DFT results

formula, space group, theory, result
tetragonal BaWO4, -, r2SCAN meta-GGA, zz component of the Ba electric-field-gradient tensor in its principal axis system -5.84 ×10²¹ V/m²; Ba quadrupolar asymmetry parameter η_Q 0.00; unsigned quadrupole coupling constant (QCC) of Ba 33.3 MHz; position of the highest-frequency peak in the barium NQR spectrum 16.7 MHz; zz component of the W electric-field-gradient tensor in its principal axis system 9.19 ×10²¹ V/m²; W quadrupolar asymmetry parameter η_Q 0.00
C3H3KN10O2, P-1, r2SCAN+rVV10, zz component of the K electric-field-gradient tensor in its principal axis system -1.27 ×10²¹ V/m²; K quadrupolar asymmetry parameter η_Q 0.91; unsigned quadrupole coupling constant (QCC) of K 1.86 MHz; position of the highest-frequency peak in the potassium NQR spectrum 1.05 MHz
CaFeN3, Pmma, r2SCAN meta-GGA, zz component of the Fe electric-field-gradient tensor in its principal axis system 9.59 ×10²¹ V/m²; Fe quadrupolar asymmetry parameter η_Q 0.81
LiLa2HO3, Immm, r2SCAN meta-GGA, zz component of the Li electric-field-gradient tensor in its principal axis system -0.29 ×10²¹ V/m²; Li quadrupolar asymmetry parameter η_Q 0.41; unsigned quadrupole coupling constant (QCC) of Li 0.283 MHz; position of the highest-frequency peak in the lithium NQR spectrum 0.145 MHz; zz component of the La electric-field-gradient tensor in its principal axis system -10.6 ×10²¹ V/m²; La quadrupolar asymmetry parameter η_Q 0.90
BaRh2Cu, R-3m, r2SCAN meta-GGA, zz component of the Cu electric-field-gradient tensor in its principal axis system 0.85 ×10²¹ V/m²; Cu quadrupolar asymmetry parameter η_Q 0.00; unsigned quadrupole coupling constant (QCC) of Cu 4.51 MHz; position of the highest-frequency peak in the copper NQR spectrum 2.25 MHz
ZrFeAs, Pnma, r2SCAN meta-GGA, zz component of the Zr electric-field-gradient tensor in its principal axis system -2.38 ×10²¹ V/m²; Zr quadrupolar asymmetry parameter η_Q 0.13; unsigned quadrupole coupling constant (QCC) of Zr 10.1 MHz; position of the highest-frequency peak in the zirconium NQR spectrum 3.03 MHz; zz component of the Fe electric-field-gradient tensor in its principal axis system -1.69 ×10²¹ V/m²; Fe quadrupolar asymmetry parameter η_Q 0.92
K2LiAlP2, Ibam, r2SCAN meta-GGA, zz component of the P electric-field-gradient tensor in its principal axis system -2.51 ×10²¹ V/m²; P quadrupolar asymmetry parameter η_Q 0.01
LiCa2Ge3, Pnnm, r2SCAN meta-GGA, zz component of the Li electric-field-gradient tensor in its principal axis system 0.01 ×10²¹ V/m²
Sr4AlSn8, Pmm2, r2SCAN meta-GGA, zz component of the Al electric-field-gradient tensor in its principal axis system 0.33 ×10²¹ V/m²; Al quadrupolar asymmetry parameter η_Q 0.21; unsigned quadrupole coupling constant (QCC) of Al 1.17 MHz; position of the highest-frequency peak in the aluminum NQR spectrum 0.347 MHz
Cu3Ag, C2/m, r2SCAN meta-GGA, zz component of the Ag electric-field-gradient tensor in its principal axis system 0.54 ×10²¹ V/m²; Ag quadrupolar asymmetry parameter η_Q 0.22
Li2Ti2(PO4)3, Pbcn, r2SCAN+U, zz component of the Li electric-field-gradient tensor in its principal axis system 0.131 ×10²¹ V/m²; Li quadrupolar asymmetry parameter η_Q 0.80; unsigned quadrupole coupling constant (QCC) of Li 0.127 MHz; position of the highest-frequency peak in the lithium NQR spectrum 0.070 MHz; zz component of the Ti electric-field-gradient tensor in its principal axis system -5.43 ×10²¹ V/m²; Ti quadrupolar asymmetry parameter η_Q 0.24
CaCo2B2, I4/mmm, r2SCAN meta-GGA, zz component of the Ca electric-field-gradient tensor in its principal axis system -3.77 ×10²¹ V/m²; Ca quadrupolar asymmetry parameter η_Q 0.00; unsigned quadrupole coupling constant (QCC) of Ca 3.72 MHz; position of the highest-frequency peak in the calcium NQR spectrum 0.798 MHz; zz component of the Co electric-field-gradient tensor in its principal axis system 2.53 ×10²¹ V/m²; Co quadrupolar asymmetry parameter η_Q 0.00